At the DFT-r2SCAN level, K2PdPtO4 in Amm2 shows a m<sub>h</sub>* (∥ a) of 5.8 m_0, an effective mass of holes in the b direction of 19 m_0 and a hole effective mass along [001] of 30 m_0.
According to DFT-r2SCAN, rhombohedral Rb<sub>2</sub>Pb(SeO<sub>4</sub>)<sub>2</sub> in R-3m has a basal-plane hole effective mass of 2.1 m_0 and a hole effective mass along [001] of 21 m_0.
At the r²SCAN+rVV10 level, tetragonal KInTe<sub>2</sub> in I4/mcm shows a basal-plane hole effective mass of 0.56 m_0 and a hole effective mass along [001] of 1.2 m_0.
At the DFT-r2SCAN level, hexagonal Ca<sub>6</sub>AlN<sub>5</sub> in P6<sub>3</sub>/mcm shows a basal-plane hole effective mass of 1.9 m_0 and a hole effective mass along [001] of 5.5 m_0.
According to DFT-r2SCAN, rhombohedral Ba<sub>3</sub>Rh<sub>2</sub>O<sub>9</sub> in R-3c has a basal-plane hole effective mass of 19 m_0 and a hole effective mass along [001] of 1.7 m_0.
At the DFT-r2SCAN level, orthorhombic MgGaF<sub>5</sub> in P2<sub>1</sub>2<sub>1</sub>2<sub>1</sub> shows a hole effective mass along [001] of 17 m_0, a m<sub>h</sub>* (∥ a) of 21 m_0 and an effective mass of holes in the b direction of 27 m_0.
At the r²SCAN+rVV10 level, triclinic C<sub>9</sub>H<sub>9</sub>BrCuN<sub>5</sub> in P-1 shows a hole mass m<sub>h</sub> at 2° off the b-axis of 6.9 m_0.
At the r²SCAN+rVV10 level, C10H20Cl3NbO2 in P-1 shows a hole mass 25° off [1−10] of 18 m_0 and a hole mass 24° off [110] of 45 m_0.
According to DFT-r2SCAN, tetragonal RbLiPa<sub>2</sub>S<sub>5</sub> in I4/mcm has a basal-plane hole effective mass of 3.6 m_0.
According to r²SCAN+rVV10, tetragonal Cs<sub>2</sub>HgPtCl<sub>6</sub> in I4/mmm has a basal-plane hole effective mass of 8.0 m_0 and a hole effective mass along [001] of 0.26 m_0.
At the r²SCAN+rVV10 level, tetragonal Ra<sub>2</sub>HfSe<sub>4</sub> in I4/mmm shows a basal-plane hole effective mass of 0.76 m_0 and a hole effective mass along [001] of 1.1 m_0.
According to DFT-r2SCAN, RhGeTe in Pbca has a m<sub>h</sub>* (∥ a) of 0.39 m_0, an effective mass of holes in the b direction of 0.47 m_0 and a hole effective mass along [001] of 0.82 m_0.
According to r²SCAN+rVV10, tetragonal AlAsS<sub>4</sub> in I-4 has a basal-plane hole effective mass of 1.6 m_0 and a hole effective mass along [001] of 1.8 m_0.
At the DFT-r2SCAN level, orthorhombic BiSc<sub>2</sub>NpO<sub>8</sub> in Cmmm shows an effective mass of holes in the b direction of 0.18 m_0 and a hole effective mass along [001] of 5.4 m_0.
According to DFT-r2SCAN, monoclinic Tl<sub>3</sub>Cu<sub>3</sub>V<sub>2</sub>S<sub>8</sub> in C2 has an effective mass of holes in the b direction of 0.76 m_0, a hole effective mass at 30° from the normal to the ab plane of 8.5 m_0 and a hole mass 10° off [10−1] of 9.9 m_0.
According to DFT-r2SCAN, ternary skutterudite Ge<sub>3</sub>Ir<sub>2</sub>Se<sub>3</sub> in R-3 has a basal-plane hole effective mass of 0.17 m_0 and a hole effective mass along [001] of 0.18 m_0.